First-principles data

AgCuCdSiTe4 (space group I-4, tetragonal) was studied in r2SCAN, where its volume of the unit cell (16 atoms) equals 475.0 Å³ and its volume per atom equals 29.69 Å³.
Na (space group I4/mmm, tetragonal) was studied in PBEsol, where its volume of the unit cell equals 72.57 Å³ and its number of atoms in the cell equals 2.
MgZnAs2 (space group Pca21) was studied in r²SCAN+rVV10, where its volume of the unit cell equals 327.0 Å³ and its number of formula units Z equals 4.
MgNiO3 (space group P-31c, trigonal) was studied in r²SCAN+rVV10, where its volume of the unit cell equals 184.8 Å³ and its number of atoms in the cell equals 20.